Rb3IO5 (Cmcm) by DFT-r2SCAN -> ρ 4.40 g/cm3, ΔE vs. competing phases -51 meV per atom, cohesive energy per atom 3.20 eV per atom
SiTi3N2 (Amm2) by DFT-PBEsol -> ρ 4.151 g/cm3, mean nearest-neighbour (NN) spacing 2.082 Å, lattice constant a 2.944 Å, length of lattice vector b 5.501 Å, lattice parameter c 9.866 Å, average of the 3 shortest interatomic distances from the Si site 2.703 Å
CdZnTe2 (P-4m2) by DFT-PBEsol -> ρ 5.805 g/cm3, mean nearest-neighbour (NN) spacing 2.685 Å, lattice constant a 4.429 Å, lattice parameter c 6.315 Å, average of the 4 shortest interatomic distances from the Zn site 2.648 Å
CrPt3O8 (P2/m) by DFT-r2SCAN -> ρ 10.11 g/cm3, ΔE vs. competing phases 10 meV per atom, cohesive energy per atom 4.61 eV per atom, DOS at E_F 0.40 per eV per atom
cubic perovskite calcium titanium oxide by DFT-r2SCAN -> ρ 3.949 g/cm3, mean nearest-neighbour (NN) spacing 2.086 Å, lattice constant a 3.852 Å, average of the 12 shortest interatomic distances from the Ca site 2.724 Å; vs measured: a = 3.81 Å (E2_1 (perovskite type), listed as cubic, diffraction); CaTiO3 (perovskite, Pnma): density 4.01 g/cm³ (specific gravity)
AgCsF2 (P4/mmm) by DFT-r2SCAN -> ρ 4.68 g/cm3, cohesive energy per atom 3.30 eV per atom
Pt2Th (I4/mmm) by r2SCAN+D4 -> ρ 16.50 g/cm3, ΔE vs. competing phases -61 meV per atom, DOS at E_F 0.29 per eV per atom
lanthanum fluorocarbonate (P-62m) by DFT-r2SCAN -> ρ 4.84 g/cm3, cohesive energy per atom 6.42 eV per atom
MgHg3Se4 (R3m) by r2SCAN+rVV10 -> ρ 6.92 g/cm3, cohesive energy per atom 2.38 eV per atom, DOS at E_F 0.003 per eV per atom
KMnCr2Te3 (P21/m) by DFT-PBE -> ρ 5.47 g/cm3, cohesive energy per atom 3.25 eV per atom
CuSbCl4 (I41/a) by r2SCAN+D4 -> ρ 4.07 g/cm3, ΔE vs. competing phases 91 meV per atom
AuYSi (P-6m2) by DFT-r2SCAN -> ρ 8.36 g/cm3, cohesive energy per atom 4.98 eV per atom, DOS at E_F 0.48 per eV per atom